Calculated properties

With r²SCAN, we obtain for a (110)-cut slab of F4O2Rb2Te (about 10 Å thick ({10-10} on the underlying hexagonal axes)) an electron affinity (EA) of 2.00 eV.

With sX-LDA, we obtain for a (001)-oriented surface of F8SiSr2 [#12] (8.7 Å film) a surface electron affinity (EA) of 0.79 eV.

Calculations on the (100) surface of EuCl2 [Pnma] (ending in Cl over Cl, from the bulk band edges) with r2SCAN+rVV10 yield a surface electron affinity (EA) of 3.40 eV.

Calculations on a (100)-oriented surface of rubidium barium bromide (RbBaBr3) [#59] (12.2 Å film) with PBEsol+D3(BJ) yield a surface electron affinity (EA) of 0.67 eV.

With r²SCAN, we obtain for the (101) surface of La2TiO5 [Pnma] (ending in O over Ti, from the bulk band edges) a surface electron affinity (EA) of 1.95 eV.

Calculations on a (101)-oriented surface of anti-Ruddlesden–Popper As2Ba4O [#139] (BaO termination above Ba, from the bulk band edges) with r2SCAN+rVV10 yield a surface electron affinity (EA) of 1.20 eV.

With HSE, we obtain for the (100) surface of VF4 [P21/c] (ending in F over F and V, from the bulk band edges) a surface electron affinity (EA) of 6.43 eV.

With r²SCAN, we obtain for a (101)-oriented surface of GeLi2S4Sr [#121] (half a layer of Sr termination above S, from the bulk band edges) a surface electron affinity (EA) of 2.20 eV.

With r2SCAN+D3(BJ), we obtain for P_Se in a sheet of HfPtS3Se (25% P) (remark: doubtful) an electron affinity (EA) of 5.46 eV.

With r2SCAN+rVV10, we obtain for a (100)-oriented surface of F18P2SrXe3 [#12] (2 F (out of 3 F) termination above 2 Xe and F, from the bulk band edges) a surface electron affinity (EA) of 5.33 eV.

Calculations on the (210) surface of Sr2NF [Fd-3m] (ending in Sr over Sr2N2F2, from the bulk band edges) with HSE yield a surface electron affinity (EA) of 0.31 eV.

With r²SCAN, we obtain for the (100) surface of Al2SiO4F2 [Pnma] (ending in half a plane of O2F4 over 2 Al, from the bulk band edges) a surface electron affinity (EA) of 3.48 eV.

With r²SCAN, we obtain for a (001)-oriented surface of lanthanum cobalt oxide (LaCoO3) [#62] (5.4 Å film) a surface electron affinity (EA) of 4.42 eV.

Calculations on a (001)-oriented surface of Ba2GeS4 [#62] (Ba termination above 2 S, from the bulk band edges) with HSE yield a surface electron affinity (EA) of 1.78 eV.

With r²SCAN, we obtain for a (010)-oriented surface of β-AgO3V [#8] (AgO3V termination above AgO3V, from the bulk band edges) a surface electron affinity (EA) of 4.95 eV.

Calculations on a (100)-oriented surface of half-Heusler RhScTe (half a layer of Rh termination above ScTe, from the bulk band edges) with HSE yield a surface electron affinity (EA) of 2.78 eV.

With GGA-PBEsol, we obtain for a (11-20)-oriented surface of calcium tin telluride (CaSn2Te3) [#164] (4.5 Å film) a surface electron affinity (EA) of 3.14 eV.

Calculations on the (010) surface of InBiTe [Pnma] (8.9 Å film) with DFT-LDA yield a surface electron affinity (EA) of 4.26 eV.

With r2SCAN+rVV10, we obtain for the (101) surface of Ba2ZnS3 [Pnma] (ending in Ba over 2 S and BaS, from the bulk band edges) a surface electron affinity (EA) of 1.16 eV.

With r²SCAN, we obtain for the (100) surface of In2GeS4 [C2/m] (ending in half a plane of Ge over S, from the bulk band edges) a surface electron affinity (EA) of 4.33 eV.

With HSE, we obtain for a (100)-oriented surface of calcium indium arsenide (Ca3In2As4) [#58] (half a layer of Ca termination above In, from the bulk band edges) a surface electron affinity (EA) of 2.81 eV.

With HSE, we obtain for a (100)-oriented surface of Ag3PSe4 [#31] (15.7 Å film) a surface electron affinity (EA) of 3.98 eV.

With r²SCAN, we obtain for a (10-11)-oriented surface of CaO8P2Sr2 [#166] (half a layer of Ca termination above Sr, from the bulk band edges) a surface electron affinity (EA) of -1.13 eV.

Calculations on the (100) surface of MgFeAlO4 [P4122] (ending in half a plane of Fe over 2 O, from the bulk band edges) with HSE yield a surface electron affinity (EA) of 3.21 eV.

Calculations on a (11-20)-oriented surface of gold rhodium sulfide (AuRhS2) [#166] (AuRhS2 termination above AuRhS2, from the bulk band edges) with r²SCAN yield a surface electron affinity (EA) of 4.93 eV.

With HSE, we obtain for a (10-14)-oriented surface of B12BeC2 [#166] (half a layer of Be termination above 3 B, from the bulk band edges) a surface electron affinity (EA) of 4.80 eV.

Calculations on the (001) surface of monoclinic InVO4 [C2/m] (ending in 2 O over In, from the bulk band edges) with r²SCAN yield a surface electron affinity (EA) of 4.35 eV.

Calculations on a (010)-oriented surface of dittmarite-type NH4CoPO4·H2O (2 H termination above N, 2 H and O, from the bulk band edges) with r2SCAN+U+rVV10 yield a surface electron affinity (EA) of -0.03 eV.

With HSE, we obtain for a (11-20)-oriented surface of mercury zinc telluride (HgZn4Te5) [#160] (8.7 Å film) a surface electron affinity (EA) of 3.49 eV.

Calculations on a (010)-oriented surface of O7STe2 [#31] (half a layer of O termination above S, 2 O, half a layer of O and 2 Te, from the bulk band edges) with HSE yield a surface electron affinity (EA) of 4.27 eV.

With HSE, we obtain for a (001)-oriented surface of magnesium nickel oxide (MgNiO2) [#141] (MgNiO2 termination above MgNiO2, from the bulk band edges) a surface electron affinity (EA) of 0.68 eV.

Calculations on the (011) surface of CaAl2Se2S2 [Cccm] (ending in SeS over Al, from the bulk band edges) with r²SCAN yield a surface electron affinity (EA) of 2.99 eV.